{"formula": "HfTi2B6", "sg": "R-3m", "case": "(10-11) surface", "xc": "r²SCAN", "specific surface energy [J/m2]": 3.69}
{"formula": "triclinic C5H10N7NaO2", "sg": "P-1, #2", "case": "(101) slab, H (out of NaH) termination above O (out of H2O), 2 H (out of H2O), N, CN, Na (out of NaH) and N", "xc": "r2SCAN+rVV10", "specific surface energy [J/m2]": 0.24}